Calculated properties

[r2SCAN+rVV10 with HSE06 band edges] Ca3VN3(100) covered by Ir3Si(001) (remark: this method failed a lab check: a barrier's change between two metals on one substrate): n-type SBH = 1.37 eV, p-type SBH = 0.536 eV